{"compound": "NaFeS2", "space_group": "P1", "method": "r2SCAN+rVV10", "unit cell volume [Å³]": 444.4, "number of atoms in the cell": 20, "volume per atom [Å³]": 22.22}
{"compound": "Li3Na", "space_group": "Fm-3m", "method": "MACE-MPA-0 (machine-learned potential)", "unit cell volume [Å³]": 385.4, "number of formula units Z": 4}
{"compound": "Sc2Tc3Ge", "space_group": "P63/mmc", "method": "r2SCAN meta-GGA", "unit cell volume (Z = 2) [Å³]": 200.6}
{"compound": "Cd4SiSe6", "space_group": "Cc", "method": "HSE06 hybrid DFT", "unit cell volume [Å³]": 1187, "number of formula units Z": 4}
{"compound": "FeCo4Si2", "space_group": "R-3m", "method": "PET-OMat-S (machine-learned potential)", "unit cell volume (hexagonal axes) [Å³]": 243.6, "number of formula units Z": 3}
{"compound": "Cs2PbZn2Te4", "space_group": "C2/m", "method": "MACE-MPA-0+D3(BJ) (machine-learned potential)", "unit cell volume (18 atoms) [Å³]": 652.9}
{"compound": "VCdI4", "space_group": "C2/m", "method": "rVV10", "unit cell volume (12 atoms) [Å³]": 414.4}
{"compound": "jacobsite (MnFe2O4)", "method": "r2SCAN meta-GGA", "unit cell volume (56 atoms) [Å³]": 605.4}
{"compound": "Ir3PtAl4", "space_group": "Pmmm", "method": "r2SCAN meta-GGA", "unit cell volume (Z = 1) [Å³]": 109.6}
{"compound": "CaAs2", "space_group": "P2_1/m", "method": "DFT-LDA", "unit cell volume (6 atoms) [Å³]": 127.2, "volume per atom [Å³]": 21.21}
{"compound": "Ta8In", "space_group": "I4/mmm", "method": "MS0", "unit cell volume (Z = 2) [Å³]": 323.0, "volume per atom [Å³]": 17.95}
{"compound": "Ba3RuO5", "space_group": "Immm", "method": "r2SCAN meta-GGA", "unit cell volume (18 atoms) [Å³]": 300.6}
{"compound": "InAlSe2", "space_group": "I4/mcm", "method": "HSE06 hybrid DFT", "unit cell volume [Å³]": 412.6, "number of formula units Z": 4, "volume per atom [Å³]": 25.79}
{"compound": "ZrTiZnGa", "space_group": "I-4m2", "method": "PET-OMat-S (machine-learned potential)", "unit cell volume [Å³]": 137.8, "number of formula units Z": 2}
{"compound": "Ba2HgO2Br2", "space_group": "C2/m", "method": "r2SCAN+D4", "unit cell volume [Å³]": 367.9, "number of formula units Z": 2}
{"compound": "Sc6Ni15Si7", "space_group": "R3m", "method": "r2SCAN meta-GGA", "unit cell volume (hexagonal axes) [Å³]": 1089, "number of formula units Z": 3}